Computed values

[r2SCAN] Cu2CdSnSSe3 in Cm: unit cell volume = 378.7 Å³, number of formula units Z = 2
[SCAN+rVV10] In₂Mg₆N in No. 225: unit cell volume = 677.5 Å³, number of formula units Z = 4
[PET-OMat-S (machine-learned potential)] PdPt2BiTe in P21/m (remark: doubtful: it relaxed to a cell whose proportions differ from the given one's by over 8%): unit cell volume = 215.7 Å³, number of formula units Z = 2
[PET-OMat-S (machine-learned potential)] Mo₄Zr in No. 87: unit cell volume = 168.0 Å³, number of atoms in the cell = 10, volume per atom = 16.80 Å³
[HISS] Cs2V2TeSSe4 in P1: unit cell volume = 324.1 Å³, number of formula units Z = 1
[PBEsol] Cu2CdSnSeSTe2 in Cm: unit cell volume = 411.3 Å³, number of formula units Z = 2
[r²SCAN+rVV10] Pb₃SnSr₄Te₈ in No. 166: unit cell volume (hexagonal axes, 48 atoms) = 1709 Å³
[HISS] AlRh2Ni in P4/mmm (remark: doubtful: a missing or small moment may come from starting with too little spin, or none): unit cell volume = 49.63 Å³, number of formula units Z = 1
[r2SCAN] V4Cr2Al3C3 in C2/c: unit cell volume = 560.2 Å³, number of atoms in the cell = 48, volume per atom = 11.67 Å³
[r2SCAN] BiN₂PSr₆ in No. 225: unit cell volume = 1091 Å³, number of formula units Z = 4
[WC] VTeF2 in P4/mmm (remark: not the ground state): unit cell volume (4 atoms) = 77.14 Å³
[PBEsol] Cu3Al in R-3m: unit cell volume (hexagonal axes, 12 atoms) = 147.1 Å³
[LDA] YTa2Rh3 in P4/mmm: unit cell volume = 100.4 Å³, number of atoms in the cell = 6
[r2SCAN] Gd2Si3O9 in P63/mcm: unit cell volume (Z = 2) = 383.3 Å³
[r²SCAN+rVV10] Ca₂Cl₆Pb in No. 71: unit cell volume = 464.4 Å³, number of formula units Z = 2
[r2SCAN] BaMg₂Ni₃ in No. 123: unit cell volume = 105.0 Å³, number of atoms in the cell = 6
[r²SCAN+rVV10] dolomite C₂CaMgO₆ in No. 148: unit cell volume (hexagonal axes) = 314.9 Å³, number of formula units Z = 3, volume per atom = 10.50 Å³
[PBEsol] β-N₄Si₃: unit cell volume = 146.7 Å³, number of formula units Z = 2, volume per atom = 10.48 Å³
[r2SCAN] Co₂NbSi in No. 225: unit cell volume (Z = 4) = 200.6 Å³
[r²SCANh] Be₇CdGe₇N₁₆Si in No. 1: unit cell volume = 303.7 Å³, number of atoms in the cell = 32
[Stillinger-Weber (force field)] CdHg₂S₃ in No. 8: unit cell volume (24 atoms) = 600.8 Å³
[PBEsol] Ag₁₂In₃Sn in No. 123: unit cell volume = 285.7 Å³, number of formula units Z = 1
[HSE12] MgOSc₂ in No. 166: unit cell volume (hexagonal axes, 12 atoms) = 205.6 Å³
[PBEsol] N₃NbTa₂ in No. 189: unit cell volume = 67.26 Å³, number of formula units Z = 1, volume per atom = 11.21 Å³